Calculated properties

Ti5B2Sb [I4/mcm] was studied in r2SCAN meta-GGA, where its total spin magnetic moment with spin-orbit coupling equals 2.54 μB per formula unit. the actinium zirconium oxide Ac5Zr2O12 [C2/m] was studied in r2SCAN meta-GGA, where its total spin magnetic moment with spin-orbit coupling equals 0.86 μB per formula unit.